{"formula": "CuLi₄NBr₂", "sg": "Immm, #71", "xc": "DFT (r2SCAN)", "electron effective mass mn* (density of states) [mₑ]": 0.54, "300 K effective density of conduction-band states NC [cm⁻³]": 1e+19, "energy of the next conduction band above the lowest one [eV]": 1.49, "hole mass [mₑ]": 1.2, "effective hole mass for density of states calculations [mₑ]": 8.5, "hole effective density of states (Nv) at 300 K [cm⁻³]": 6.2e+20}
{"formula": "CeI₂F", "sg": "P6₃/mmc, #194", "xc": "r2SCAN+rVV10", "electron effective mass mn* (density of states) [mₑ]": 19, "300 K effective density of conduction-band states NC [cm⁻³]": 2.1e+21, "splitting between the lowest CB and the next like-spin CB [eV]": 0.00, "effective hole mass for density of states calculations [mₑ]": 27, "hole effective density of states (Nv) at 300 K [cm⁻³]": 3.5e+21, "splitting between the top valence band and the next same-spin band [eV]": 0.00}
{"formula": "K3Dy2TmSe6", "sg": "C2/m", "xc": "r2SCAN+rVV10", "electron effective mass mn* (density of states) [mₑ]": 1.4, "300 K effective density of conduction-band states NC [cm⁻³]": 3.9e+19, "energy of the next conduction band above the lowest one [eV]": 0.39, "hole mass [mₑ]": 0.68, "effective hole mass for density of states calculations [mₑ]": 1.3, "hole effective density of states (Nv) at 300 K [cm⁻³]": 3.9e+19}
{"formula": "Bi3SbSe3", "sg": "P21/m", "xc": "r2SCAN+rVV10", "electron effective mass mn* (density of states) [mₑ]": 1.2, "300 K effective density of conduction-band states NC [cm⁻³]": 3.3e+19, "energy of the next conduction band above the lowest one [eV]": 0.00, "hole mass [mₑ]": 0.21, "effective hole mass for density of states calculations [mₑ]": 0.30, "hole effective density of states (Nv) at 300 K [cm⁻³]": 4e+18}
{"formula": "AuAg₅F₈", "sg": "I-4, #82", "xc": "DFT (r2SCAN)", "electron effective mass mn* (density of states) [mₑ]": 6.7, "300 K effective density of conduction-band states NC [cm⁻³]": 4.3e+20, "energy of the next conduction band above the lowest one [eV]": 0.39, "hole mass [mₑ]": 7.1, "effective hole mass for density of states calculations [mₑ]": 6.6, "hole effective density of states (Nv) at 300 K [cm⁻³]": 4.2e+20}
{"formula": "Nb₂Se₉", "sg": "P-1, #2", "xc": "r2SCAN+rVV10", "electron effective mass mn* (density of states) [mₑ]": 2.8, "300 K effective density of conduction-band states NC [cm⁻³]": 1.2e+20, "energy of the next conduction band above the lowest one [eV]": 0.00, "hole mass [mₑ]": 3.9, "effective hole mass for density of states calculations [mₑ]": 4.7, "hole effective density of states (Nv) at 300 K [cm⁻³]": 2.5e+20}
{"formula": "H₂Cl₂Br₂", "sg": "P-1, #2", "xc": "r2SCAN+rVV10", "electron effective mass mn* (density of states) [mₑ]": 7.7, "300 K effective density of conduction-band states NC [cm⁻³]": 5.3e+20, "energy of the next conduction band above the lowest one [eV]": 2.92, "hole mass [mₑ]": 5.3, "effective hole mass for density of states calculations [mₑ]": 9.2, "hole effective density of states (Nv) at 300 K [cm⁻³]": 7.1e+20}
{"formula": "UCaSr₂S₆", "sg": "P2₁/c, #14", "xc": "r2SCAN+rVV10", "electron effective mass mn* (density of states) [mₑ]": 33, "300 K effective density of conduction-band states NC [cm⁻³]": 4.8e+21, "energy of the next conduction band above the lowest one [eV]": 0.00, "hole mass [mₑ]": 3.0, "effective hole mass for density of states calculations [mₑ]": 5.1, "hole effective density of states (Nv) at 300 K [cm⁻³]": 2.9e+20}
{"formula": "RbEuCl3", "sg": "R3c", "xc": "r2SCAN+rVV10", "electron effective mass mn* (density of states) [mₑ]": 0.29, "300 K effective density of conduction-band states NC [cm⁻³]": 3.8e+18, "splitting between the lowest CB and the next like-spin CB [eV]": 0.65, "energy separation to the opposite-spin conduction band minimum [eV]": 0.16, "hole mass [mₑ]": 32, "effective hole mass for density of states calculations [mₑ]": 18}
{"formula": "TaAmNaKO₅", "sg": "P4/nmm, #129", "xc": "DFT (r2SCAN)", "electron effective mass mn* (density of states) [mₑ]": 8.3, "300 K effective density of conduction-band states NC [cm⁻³]": 6e+20, "splitting between the lowest CB and the next like-spin CB [eV]": 1.73, "hole mass [mₑ]": 18, "effective hole mass for density of states calculations [mₑ]": 19, "hole effective density of states (Nv) at 300 K [cm⁻³]": 2.1e+21}
{"formula": "AgCl₂", "sg": "C2/m, #12", "xc": "r2SCAN+rVV10", "electron effective mass mn* (density of states) [mₑ]": 13, "300 K effective density of conduction-band states NC [cm⁻³]": 1.1e+21, "splitting between the lowest CB and the next like-spin CB [eV]": 0.00, "hole mass [mₑ]": 2.1, "effective hole mass for density of states calculations [mₑ]": 3.4, "hole effective density of states (Nv) at 300 K [cm⁻³]": 1.6e+20}
{"formula": "Ti₂Ra₃S₇", "sg": "I4/mmm, #139", "xc": "r2SCAN+rVV10", "electron effective mass mn* (density of states) [mₑ]": 0.75, "300 K effective density of conduction-band states NC [cm⁻³]": 1.6e+19, "energy of the next conduction band above the lowest one [eV]": 0.01, "hole mass [mₑ]": 0.83, "effective hole mass for density of states calculations [mₑ]": 1.8, "hole effective density of states (Nv) at 300 K [cm⁻³]": 6e+19}
{"formula": "Ti₄Ca₄O₁₁", "sg": "P1, #1", "xc": "r2SCAN+U", "electron effective mass mn* (density of states) [mₑ]": 1.8, "300 K effective density of conduction-band states NC [cm⁻³]": 5.9e+19, "splitting between the lowest CB and the next like-spin CB [eV]": 0.20, "hole mass [mₑ]": 9.6, "effective hole mass for density of states calculations [mₑ]": 7.2, "hole effective density of states (Nv) at 300 K [cm⁻³]": 4.8e+20}
{"formula": "C6H8NNaO5", "sg": "Ima2", "xc": "r2SCAN+rVV10", "electron effective mass mn* (density of states) [mₑ]": 3.0, "300 K effective density of conduction-band states NC [cm⁻³]": 1.3e+20, "energy of the next conduction band above the lowest one [eV]": 0.20, "hole mass [mₑ]": 7.8, "effective hole mass for density of states calculations [mₑ]": 9.2, "hole effective density of states (Nv) at 300 K [cm⁻³]": 7e+20}
{"formula": "HgPF₆Br", "sg": "P1, #1", "xc": "r2SCAN+rVV10", "electron effective mass mn* (density of states) [mₑ]": 0.69, "300 K effective density of conduction-band states NC [cm⁻³]": 1.4e+19, "hole mass [mₑ]": 6.4, "effective hole mass for density of states calculations [mₑ]": 11, "hole effective density of states (Nv) at 300 K [cm⁻³]": 9.2e+20, "valence-band separation Ev1 − Ev2 [eV]": 0.45}
{"formula": "Hg₃LiCs₂F₁₂", "sg": "R-3, #148", "xc": "DFT (r2SCAN)", "electron effective mass mn* (density of states) [mₑ]": 23, "300 K effective density of conduction-band states NC [cm⁻³]": 2.8e+21, "splitting between the lowest CB and the next like-spin CB [eV]": 0.00, "hole mass [mₑ]": 38, "effective hole mass for density of states calculations [mₑ]": 23, "hole effective density of states (Nv) at 300 K [cm⁻³]": 2.7e+21}